Task: estimate the PBEsol result for Pd2CuBaO4 (space group Ama2, #40).
Answer: unit cell volume (Z = 4) 407.5 Å³ and volume per atom 12.74 Å³

Task: estimate the MACE-MPA-0 (machine-learned potential) result for Ni2GeNb (space group Pmmn, #59).
Answer: unit cell volume (Z = 2) 108.6 Å³